Calculated properties

AgCuZrSe3 in Cmcm by r2SCAN meta-GGA → Vzz(Zr) 4.15 ×10²¹ V/m², EFG asymmetry (Zr) 0.22, magnitude of the Zr quadrupole coupling constant 17.7 MHz, highest ν_NQR(Zr) 5.25 MHz